Q: What does r2SCAN meta-GGA give for TaMn3Pd12 (P4/mmm)?
A: The conventional cell volume is 239.2 Å³ and the number of formula units Z is 1.

Task: estimate the r2SCAN meta-GGA result for TaMoO4 (P-421m).
Answer: conventional cell volume 136.7 Å³ and number of formula units Z 2

Task: estimate the r2SCAN meta-GGA result for ZrCdLa2O6 (P21/c).
Answer: conventional cell volume (20 atoms) 288.6 Å³

Task: estimate the DFT (PBE) result for B (Cmce).
Answer: conventional cell volume 51.04 Å³ and number of atoms in the cell 8

Q: What does DFT (PBE) give for BaH2 (Pnma)?
A: The conventional cell volume is 222.5 Å³ and the number of atoms in the cell is 12.

Q: What does r2SCANh give for AlSr16Ge7O32 (P1)?
A: The conventional cell volume (56 atoms) is 831.0 Å³ and the volume per atom is 14.84 Å³.

Task: estimate the vdW-DF-cx result for HgCd2Te3 (I-4m2).
Answer: conventional cell volume (12 atoms) 426.0 Å³

Q: What does DFT (PBEsol) give for SnCd4S5 (I4/mmm)?
A: The conventional cell volume (20 atoms) is 407.8 Å³.

Q: What does PBE+U give for SnMnSr3O6 (R-3c)?
A: The conventional cell volume (hexagonal axes, 66 atoms) is 987.4 Å³ and the volume per atom is 14.96 Å³.

Task: estimate the TPSS result for β-AlGaO3 (C2/m).
Answer: conventional cell volume (20 atoms) 204.3 Å³

Task: estimate the HSE06+D3 result for SiSe2 (P21/c).
Answer: conventional cell volume (Z = 8) 611.0 Å³

Task: estimate the DFT (PBE) result for TiCr4CN4 (P3m1).
Answer: conventional cell volume 84.96 Å³, number of atoms in the cell 10 and volume per atom 8.496 Å³

Task: estimate the r2SCAN meta-GGA result for Rh5Ge3 (Pbam).
Answer: conventional cell volume 226.9 Å³ and number of formula units Z 2

Task: estimate the AM05 result for CaSr3O4 (Pm-3m).
Answer: conventional cell volume 130.6 Å³, number of atoms in the cell 8 and volume per atom 16.32 Å³

Task: estimate the rev-vdW-DF2 result for AlSbSe4 (P2/m).
Answer: conventional cell volume 144.7 Å³ and number of formula units Z 1

Task: estimate the HSE06 hybrid DFT result for Bi16Ge3Si9O49 (P1).
Answer: conventional cell volume (77 atoms) 1147 Å³